Calculated properties

Crystal & Symmetry & Method & Result \\
\hline
Mg2FeTeO6 & P1 & r²SCAN+U & Néel point 4.9 K; mean-field estimate of the ordering temperature 8.1 K; paramagnetic Curie–Weiss temperature -1.5 K \\
CaMgMnF6 & P-31c & r²SCAN+U & Néel point 1.2 K; mean-field estimate of the ordering temperature 1.5 K; paramagnetic Curie–Weiss temperature -0.64 K; magnon band width 0.17 meV; spin-wave velocity along the fastest direction 0.073 km s⁻¹ \\
Sr2Mn3(HPO4)2(PO4)2 & P21/c & r²SCAN+U & Néel point 6.5 K; mean-field estimate of the ordering temperature 14 K; paramagnetic Curie–Weiss temperature -6.7 K; magnon band width 2.0 meV; spin-wave velocity along the fastest direction 0.53 km s⁻¹ \\
V4MoFe & P4/mmm & DFT (r2SCAN) & Néel point 871 K; mean-field estimate of the ordering temperature 1400 K; paramagnetic Curie–Weiss temperature -2090 K; magnon band width 642 meV; spin-wave velocity along the fastest direction 140 km s⁻¹ \\
Mn3VO6 & Cmc21 & r²SCAN+U & Néel point 24 K; mean-field estimate of the ordering temperature 70 K; paramagnetic Curie–Weiss temperature -95 K; magnon band width 8.9 meV; spin-wave velocity along the fastest direction 1.4 km s⁻¹; slowest magnon speed 0.85 km s⁻¹ \\
AgFe2S3 & P21/c & DFT (r2SCAN) & Néel point 1070 K; mean-field estimate of the ordering temperature 1590 K; paramagnetic Curie–Weiss temperature -976 K; magnon band width 252 meV; spin-wave velocity along the fastest direction 73 km s⁻¹; slowest magnon speed 53 km s⁻¹ \\
Na2MnSe3 & C2/m & DFT (r2SCAN) & Néel point 65 K; mean-field estimate of the ordering temperature 106 K; paramagnetic Curie–Weiss temperature 57 K; magnon band width 25 meV; spin-wave velocity along the fastest direction 6.3 km s⁻¹ \\
3R-TaSe2 & R3m & DFT (r2SCAN) & Néel point 187 K \\